Calculated properties

Hf6CN2 (P-31m) by PBEsol => net moment 0.00 μB/formula unit
CdAl2O4 (R3m) by r2SCAN => total magnetic moment 0.00 μB/formula unit
triclinic GeTe₂Se₂S₆O₁₈F₆ (P1̄, triclinic) by HSE06+D3 => net magnetisation per formula unit 0.00 Bohr magnetons
rhombohedral Sc₂₀Zr₇N₂₆ (R3m, rhombohedral) by r2SCAN => net magnetic moment 0.00 μB/formula unit
Ca2HfO4 (Pbam) by r2SCAN+rVV10 => net magnetic moment 0.00 μB/formula unit
trigonal Mg₂Co₂Ir₂O₉ (P3̄c1, trigonal) by r2SCAN (remark: another spin order may be lower) => net moment per formula unit 1.92 μB
LiBaPtGe (P21/m) by PBE => net moment per formula unit 0.00 μB
orthorhombic GdCl₃ (gadolinium chloride) (Cmcm, orthorhombic) by r2SCAN (remark: the magnetic order is undecided) => total magnetic moment per formula unit 7.0 μB
monoclinic Lu₂IBr₅ (C2, monoclinic) by r2SCAN => net magnetic moment 0.00 μB per formula unit
monoclinic Y₂NiReO₆ (P2₁/c, monoclinic) by r2SCAN => magnetic moment 1.0 μB per formula unit
monoclinic TaNiIr (P2₁/m, monoclinic) by r2SCAN => total magnetic moment 0.00 μB/formula unit
InMnI3 (C2/m) by rev-vdW-DF2 (remark: another spin order may be lower) => net moment per formula unit 5.0 μB
orthorhombic NbOsB₃ (Cmcm, orthorhombic) by r2SCAN => net magnetic moment 0.00 μB/formula unit
tetragonal CoIr₂Zn (P4mm, tetragonal) by PBEsol (remark: another spin order may be lower) => net magnetisation per formula unit 1.01 Bohr magnetons
hexagonal InVS₂Se₂ (P6̄m2, hexagonal) by PBE (remark: another spin order may be lower) => total spin moment 0.61 μB per formula unit
orthorhombic YPdZn (Pnma, orthorhombic) by r2SCAN => net magnetic moment 0.00 μB/formula unit
Rb2PdI6 (I4/mmm) by r2SCAN+rVV10 => total spin moment 0.00 μB/formula unit
tetragonal LiCuSn₄Te₅ (I4̄, tetragonal) by r2SCAN => magnetic moment 0.00 μB/formula unit
tetragonal RbCo₂F₆ (P4₂/mmc, tetragonal) by r2SCAN+U => total spin moment 1.00 μB/formula unit
CrBr3 (R-3) by rev-vdW-DF2 => net moment 3.0 μB/formula unit
K4Ag4BrF15 (Cm) by r2SCAN => total magnetic moment per formula unit 0.00 μB
trigonal Th₂N₂Se (P3̄m1, trigonal) by r2SCAN => magnetic moment 0.00 μB/formula unit
NbVO4 (I-4m2) by BLYP (remark: another spin order may be lower) => magnetic moment per formula unit 1.88 μB
orthorhombic Mn₂RhCu₄ (Cmmm, orthorhombic) by r2SCAN => total magnetic moment 0.00 μB/formula unit